DFT results

Crystal & Space group & Case & Method & Remark & no. of unpaired e⁻ (charge +1) & no. of unpaired e⁻ (charge 0) \\
\hline
gold oxide (Au$_{2}$O$_{3}$) & Fdd2 & interstitial Li atom & r2SCAN with HSE06 band edges & further charges may be stable & 0.00 & 1 \\